Calculated properties

Ag3Sn (I4/mmm) was studied in r²SCAN+rVV10, where its plasma frequency along a equals 7.30 eV, its plasma frequency along b equals 7.30 eV, its plasma frequency along c equals 6.54 eV and its highest plasma frequency of any direction equals 7.30 eV.